Calculated properties

- CrTl4Se4 (space group C2/m, No. 12): r2SCAN + spin-orbit coupling magnetic anisotropy energy (MAE) 0.26 meV per magnetic atom, spin contribution to the magnetization 0.13 T